Calculated properties

hybrid DFT (HSE06) predicts that Cr3N2 (R-3c, No. 167) has a cell volume (hexagonal axes, Z = 6) of 261.5 Å³.

HSE03 predicts that NiAs-type BeTe (P63/mmc, No. 194) has a cell volume of 76.10 Å³ and a number of atoms in the cell of 4.

r2SCAN+rVV10 predicts that Na2PtS2 (Cmc21, No. 36) has a cell volume of 392.6 Å³, a number of atoms in the cell of 20 and a volume per atom of 19.63 Å³.

HSE12 predicts that Co3SiAl2 (P4/mmm, No. 123) (remark: doubtful) has a cell volume (Z = 1) of 66.77 Å³.

r2SCAN+D3(BJ) gives SnC (P63/mmc, No. 194) a cell volume (4 atoms) of 91.30 Å³ and a volume per atom of 22.83 Å³.

DFT (r2SCAN) predicts that Lu7Ta8SbO32 (C2, No. 5) has a cell volume of 1156 Å³ and a number of formula units Z of 2.

DFT-PBE gives Li2TaVO6 (R3) a cell volume (hexagonal axes, Z = 3) of 325.2 Å³ and a volume per atom of 10.84 Å³.

r2SCAN+rVV10 predicts that Ca2LaHfAs4 (P2/m) has a cell volume of 202.2 Å³, a number of atoms in the cell of 8 and a volume per atom of 25.27 Å³.

OFR2 predicts that LiC2O2 (C2/m, No. 12) has a cell volume of 216.5 Å³ and a number of atoms in the cell of 20.

DFT-PBEsol predicts that Rh3CuAl4 (Pmmm) has a cell volume (8 atoms) of 105.0 Å³.

DFT (r2SCAN) gives CoNi3V2Si6 (Fmm2, No. 42) a cell volume of 628.8 Å³ and a number of atoms in the cell of 48.

DFT-PBE predicts that YOCl (P4/nmm, No. 129) has a cell volume of 103.2 Å³ and a number of formula units Z of 2.

LAK predicts that Heusler Ni2TiSn has a cell volume (16 atoms) of 233.3 Å³.

PET-OMAD-S (machine-learned potential) gives ordered PbTe0.5S0.5 (P-4m2, No. 115) a cell volume (4 atoms) of 159.2 Å³.

DFT (r2SCAN) predicts that Pb2Si3O8 (C2/m) (remark: doubtful: it relaxed to a cell whose proportions differ from the given one's by over 8%) has a cell volume of 331.9 Å³ and a number of formula units Z of 2.

DFT (r2SCAN) predicts that Sc2GaGe2 (Immm, No. 71) has a cell volume (Z = 2) of 185.7 Å³.

r2SCAN+rVV10 predicts that HfRuFeGe (F-43m, No. 216) has a cell volume (Z = 4) of 224.2 Å³.

DFT-PBEsol predicts that Pt5Ni (P-62m) has a cell volume (Z = 1) of 86.85 Å³ and a volume per atom of 14.47 Å³.

DFT (r2SCAN) predicts that SrIn2P2 (P63/mmc, No. 194) has a cell volume of 263.4 Å³ and a number of formula units Z of 2.

PET-OMat-S (machine-learned potential) gives ordered Hg0.75Mg0.25Se0.5Te0.5 (R3m, No. 160) a cell volume (hexagonal axes) of 789.4 Å³ and a number of atoms in the cell of 24.

PBE+D3 gives SiS2 (P21/c) a cell volume (Z = 4) of 277.3 Å³ and a volume per atom of 23.11 Å³.

r2SCAN0 gives TmIn3 (Pm-3m, No. 221) a cell volume (4 atoms) of 94.92 Å³.

DFT (r2SCAN) gives LiAs (P21/c, No. 14) a cell volume (Z = 8) of 289.4 Å³.

hybrid DFT (HSE06) gives NiPdSi (P4/nmm, No. 129) a cell volume (Z = 2) of 74.78 Å³.